Simulation summary

* Pd₄InSn₂Sb (Pmm2, orthorhombic), lattice fixed to that of Ni₄InSn₂Sb: DFT-r2SCAN density of states within about 0.2 eV of the Fermi energy 0.333 states/eV per atom, G_Hill 39.09 GPa, E_VRH 111.2 GPa, ν_VRH 0.422, polycrystalline longitudinal elastic wave velocity v_l 5.031 km s⁻¹, transverse wave speed c_T in a polycrystalline solid 1.843 km s⁻¹
* Au3Zn (Pm-3m): DFT-r2SCAN lowest optical phonon frequency at Γ (imaginary shown as negative) 60.12 cm-1